{"formula": "zirconium pyroarsenate", "sg": "C2/c", "case": "at 300 K", "xc": "r²SCAN", "κL ∥ a (within one 100 nm grain) [W m⁻¹ K⁻¹]": 4.0, "κL along b in a single 100 nm grain [W m⁻¹ K⁻¹]": 2.5, "single-grain lattice thermal conductivity κl (c axis, 100 nm grain) [W m⁻¹ K⁻¹]": 4.0}
{"formula": "Sr2CaO3", "sg": "Fddd", "case": "at 300 K", "xc": "r²SCAN", "κL ∥ a (within one 100 nm grain) [W m⁻¹ K⁻¹]": 3.6, "κL along b in a single 100 nm grain [W m⁻¹ K⁻¹]": 3.4, "single-grain lattice thermal conductivity κl (c axis, 100 nm grain) [W m⁻¹ K⁻¹]": 3.0}
{"formula": "CoMn2O6", "sg": "C2/m", "case": "at 600 K", "xc": "r2SCAN+U+rVV10", "κL ∥ a (within one 100 nm grain) [W m⁻¹ K⁻¹]": 20, "κL along b in a single 100 nm grain [W m⁻¹ K⁻¹]": 49, "single-grain lattice thermal conductivity κl (c axis, 100 nm grain) [W m⁻¹ K⁻¹]": 16}
{"formula": "rhodium diarsenide", "sg": "P2_1/c", "case": "at 300 K", "xc": "r²SCAN", "κL ∥ a (within one 100 nm grain) [W m⁻¹ K⁻¹]": 14, "κL along b in a single 100 nm grain [W m⁻¹ K⁻¹]": 16, "single-grain lattice thermal conductivity κl (c axis, 100 nm grain) [W m⁻¹ K⁻¹]": 15}